First-principles data

| compound | space group | case | functional | remark | result | experiment |
|---|---|---|---|---|---|---|
| Y<sub>2</sub>CoAgC | #123 | - | r2SCAN meta-GGA | - | d ln μ/d ln V of the magnetic moment μ 3.29; bulk modulus 104 GPa | - |
| Li<sub>2</sub>ZrTeO<sub>6</sub> | #146 | - | r2SCAN meta-GGA | - | Froehlich coupling parameter of the electron polaron 2.43; electron-polaron binding energy E<sub>b</sub> 193 meV; electron-polaron mass m<sub>pol</sub> 1.3 m0; hole Fröhlich coupling constant 5.55; average energy of the polar longitudinal-optic modes 77 meV | - |
| C<sub>28</sub>H<sub>20</sub>F<sub>4</sub>N<sub>6</sub> | #11 | under 1.5 GPa pressure | r²SCAN+D3(BJ) | without LO-TO splitting | highest-frequency Γ mode without LO–TO splitting 3506 cm^-1 | - |
| WCo<sub>2</sub>Pt | #119 | - | r²SCAN + spin-orbit coupling | - | spin magnetisation 0.57 T | - |
| arsenic triselenide | #166 | - | HSE06+D3 | - | calculated E<sub>g</sub>^dir 0.59 eV; calculated band gap in the presence of spin-orbit coupling 0.50 eV; theoretical density 5.94 g/cm3; decomposition energy (negative if stable) 21 meV per atom | As2Se3 (amorphous): optical gap = 1.73 eV (300 K, bulk glass); As2Se3 (amorphous, glass): density = 4.64 g/cm³; As2Se3 (phase not stated): smallest direct gap = 2.0 eV (single crystal, 300 K, optical absorption) |
| Ni3MnO4 | Pm-3m | - | r²SCAN+U | - | incompressibility 196 GPa | - |
| NbSi<sub>2</sub>/InGaAs<sub>2</sub>(001) Schottky contact | - | - | r²SCAN with HSE06 band edges | this method failed a lab check: a barrier's change between two contacts on one III–V crystal; this method failed a lab check: a barrier's change between two nitrides or other such compounds on Si or Ge | Φ<sub>Bn</sub> -0.230 eV; Φ<sub>Bp</sub> 0.749 eV | - |
| Tl<sub>2</sub>BiO<sub>5</sub> | #15 | -0.75% strain applied along the [100] axis | MACE-MPA-0 (machine-learned potential) | - | cell volume per atom 15.7 Å³/atom | - |